Simulation summary

crystal; space group; functional; result
α-YSF; P4/nmm; r2SCAN meta-GGA; "second-order elastic constant C11 192 GPa; second-order elastic constant C12 76.7 GPa; second-order elastic constant C13 78.1 GPa; second-order elastic constant C33 176 GPa; second-order elastic constant C44 59.4 GPa; second-order elastic constant C66 79.6 GPa"
monoclinic barium silver arsenide BaAg3As2; C2/m, No. 12; r2SCAN meta-GGA; second-order elastic constant C46 4.1 GPa
monoclinic Y2CoZn2 intermetallic; C2/m, No. 12; r2SCAN meta-GGA; second-order elastic constant C46 8.1 GPa
rhombohedral Sr6PdPt intermetallic; R-3, No. 148; r2SCAN meta-GGA; second-order elastic constant C15 -0.3 GPa
cubic palladium copper boride Pd3Cu3B; Fd-3m, No. 227; r2SCAN meta-GGA; "second-order elastic constant C11 254 GPa; second-order elastic constant C12 151 GPa; second-order elastic constant C44 62.7 GPa"
monoclinic CrTeSe4; P2/m, No. 10; r²SCAN+rVV10; second-order elastic constant C46 -7.1 GPa
tetragonal Sr2YAg2 intermetallic; P4/mbm, No. 127; r2SCAN meta-GGA; "second-order elastic constant C11 54.3 GPa; second-order elastic constant C12 24.6 GPa; second-order elastic constant C13 29.5 GPa; second-order elastic constant C33 44.2 GPa; second-order elastic constant C44 18.1 GPa; second-order elastic constant C66 16.2 GPa"
Sr6Mn2RuO12; C2/m; r²SCAN+U; "second-order elastic constant C11 231 GPa; second-order elastic constant C12 78.4 GPa; second-order elastic constant C13 76.4 GPa; second-order elastic constant C22 232 GPa; second-order elastic constant C23 76.5 GPa; second-order elastic constant C33 252 GPa"
monoclinic calcium manganese germanide Ca2MnGe2; C2/m, No. 12; r2SCAN meta-GGA; "second-order elastic constant C11 86.2 GPa; second-order elastic constant C12 33.0 GPa; second-order elastic constant C13 31.4 GPa; second-order elastic constant C22 123 GPa; second-order elastic constant C23 19.7 GPa; second-order elastic constant C33 120 GPa"
NaMn(SCN)3·3H2O; P-3; r²SCAN+rVV10; second-order elastic constant C15 1.2 GPa
orthorhombic yttrium zirconium iron boride YZrFe6B4; Pmmm, No. 47; r2SCAN meta-GGA; "second-order elastic constant C44 119 GPa; second-order elastic constant C55 114 GPa; second-order elastic constant C66 109 GPa"
Y2MgPd4Ge3; P-4m2; r2SCAN meta-GGA; "second-order elastic constant C11 154 GPa; second-order elastic constant C12 78.8 GPa; second-order elastic constant C13 107 GPa; second-order elastic constant C33 144 GPa; second-order elastic constant C44 34.9 GPa; second-order elastic constant C66 33.9 GPa"
Au2InAsSe4; P1; r²SCAN+rVV10; "second-order elastic constant C24 22.3 GPa; second-order elastic constant C25 -0.3 GPa; second-order elastic constant C26 -0.7 GPa; second-order elastic constant C34 7.1 GPa; second-order elastic constant C35 -0.8 GPa; second-order elastic constant C36 4.0 GPa"
orthorhombic scandium gold sulfide Sc7Au2S2; Imm2, No. 44; r2SCAN meta-GGA; "second-order elastic constant C44 35.7 GPa; second-order elastic constant C55 51.4 GPa; second-order elastic constant C66 62.0 GPa"
IrNb3(PO4)6; R3; r2SCAN meta-GGA; "second-order elastic constant C11 127 GPa; second-order elastic constant C12 23.6 GPa; second-order elastic constant C13 47.9 GPa; second-order elastic constant C33 76.7 GPa; second-order elastic constant C44 57.1 GPa; second-order elastic constant C14 -12.7 GPa"
orthorhombic CoGa3 intermetallic; Cmcm, No. 63; r2SCAN meta-GGA; "second-order elastic constant C44 53.2 GPa; second-order elastic constant C55 94.3 GPa; second-order elastic constant C66 74.0 GPa"
CaMoON2; P1; r2SCAN meta-GGA; "second-order elastic constant C24 42.0 GPa; second-order elastic constant C25 -7.2 GPa; second-order elastic constant C26 -9.9 GPa; second-order elastic constant C34 19.0 GPa; second-order elastic constant C35 -22.4 GPa; second-order elastic constant C36 -6.7 GPa"
monoclinic CuBF4; P2_1/c, No. 14; r2SCAN meta-GGA; second-order elastic constant C46 0.8 GPa
triclinic zirconium sulfide Zr13S24; P-1, No. 2; r2SCAN meta-GGA; "second-order elastic constant C45 -4.8 GPa; second-order elastic constant C46 2.9 GPa; second-order elastic constant C56 0.2 GPa"
fergusonite LuNbO4; C2/c, No. 15; r2SCAN meta-GGA; second-order elastic constant C46 -1.9 GPa
orthorhombic calcium iridium germanide CaIrGe2; Cmcm, No. 63; r2SCAN meta-GGA; "second-order elastic constant C11 181 GPa; second-order elastic constant C12 47.3 GPa; second-order elastic constant C13 105 GPa; second-order elastic constant C22 92.0 GPa; second-order elastic constant C23 32.2 GPa; second-order elastic constant C33 121 GPa"
orthorhombic YMg14Ga intermetallic; Amm2, No. 38; r2SCAN meta-GGA; "second-order elastic constant C44 3.7 GPa; second-order elastic constant C55 20.0 GPa; second-order elastic constant C66 14.6 GPa"
rhombohedral Zr2BSe; R-3m, No. 166; r2SCAN meta-GGA; "second-order elastic constant C11 261 GPa; second-order elastic constant C12 66.9 GPa; second-order elastic constant C13 76.3 GPa; second-order elastic constant C33 244 GPa; second-order elastic constant C44 103 GPa; second-order elastic constant C14 24.7 GPa"
monoclinic Sn3GeO5; P2_1, No. 4; r2SCAN meta-GGA; second-order elastic constant C46 1.7 GPa
monoclinic AsP3; Pm, No. 6; r²SCAN+rVV10; "second-order elastic constant C44 102 GPa; second-order elastic constant C55 22.0 GPa; second-order elastic constant C66 28.5 GPa; second-order elastic constant C15 28.7 GPa; second-order elastic constant C25 16.3 GPa; second-order elastic constant C35 12.6 GPa"
CoScTe; F-43m; r2SCAN meta-GGA; "second-order elastic constant C11 241 GPa; second-order elastic constant C12 60.4 GPa; second-order elastic constant C44 64.7 GPa"
orthorhombic Cr3Pt5 intermetallic; Cmmm, No. 65; r2SCAN meta-GGA; "second-order elastic constant C11 325 GPa; second-order elastic constant C12 168 GPa; second-order elastic constant C13 153 GPa; second-order elastic constant C22 332 GPa; second-order elastic constant C23 160 GPa; second-order elastic constant C33 309 GPa"
tetragonal Al4C2SeS; I-4, No. 82; r2SCAN meta-GGA; second-order elastic constant C16 0.2 GPa
orthorhombic strontium indium titanium sulfide Sr2InTiS5; Cmc2_1, No. 36; r2SCAN meta-GGA; "second-order elastic constant C44 29.4 GPa; second-order elastic constant C55 29.5 GPa; second-order elastic constant C66 30.5 GPa"
triclinic C8H20S2Si2; P-1, No. 2; r²SCAN+rVV10; "second-order elastic constant C11 14.9 GPa; second-order elastic constant C12 3.3 GPa; second-order elastic constant C13 4.6 GPa; second-order elastic constant C22 17.0 GPa; second-order elastic constant C23 10.0 GPa; second-order elastic constant C33 14.1 GPa"
tetragonal MgPd4In3 intermetallic; I4/mmm, No. 139; r2SCAN meta-GGA; "second-order elastic constant C11 197 GPa; second-order elastic constant C12 67.2 GPa; second-order elastic constant C13 116 GPa; second-order elastic constant C33 151 GPa; second-order elastic constant C44 64.1 GPa; second-order elastic constant C66 15.9 GPa"
monoclinic BaInAl intermetallic; C2/m, No. 12; r2SCAN meta-GGA; "second-order elastic constant C44 33.1 GPa; second-order elastic constant C55 18.2 GPa; second-order elastic constant C66 36.1 GPa; second-order elastic constant C15 6.4 GPa; second-order elastic constant C25 -1.0 GPa; second-order elastic constant C35 7.5 GPa"